Computed values

Calculations on hexagonal Si3P4 in P6_3/m with PBE yield a unit cell volume (Z = 2) of 304.8 Å³ and a volume per atom of 21.77 Å³.
With optB86b-vdW, we obtain for TaNbRu in Fmm2 a unit cell volume of 198.1 Å³, a number of atoms in the cell of 12 and a volume per atom of 16.51 Å³.
With MACE-MPA-0 (machine-learned potential), we obtain for YbNi4Au in F-43m a unit cell volume (Z = 4) of 330.0 Å³ and a volume per atom of 13.75 Å³.
Calculations on tetragonal intermetallic MgAu5Sn in P4/mmm with BLYP yield a unit cell volume (Z = 1) of 152.7 Å³.
Calculations on La3Sc2N5 in C2/m with MACE-MPA-0+D3(BJ) (machine-learned potential) yield a unit cell volume (Z = 2) of 304.9 Å³.
With PET-MAD-S 1.6 (machine-learned potential), we obtain for orthorhombic Cu2ZnPbS4 (copper zinc lead sulfide) in Ama2 a unit cell volume (32 atoms) of 655.2 Å³.
Calculations on SrNdAlO4 in I4mm with r²SCAN+rVV10 yield a unit cell volume of 171.4 Å³ and a number of atoms in the cell of 14.
With r²SCAN+rVV10, we obtain for monoclinic Sc3SbSe2 in C2/c a unit cell volume (24 atoms) of 523.2 Å³.